Computed values

zinc-blende BePo in F-43m; DFT-HSE06; unit cell volume (8 atoms) 199.6 Å³
ScRhAgAu in Pmmm; PET-MAD-S 1.6 (machine-learned potential); unit cell volume (4 atoms) 66.48 Å³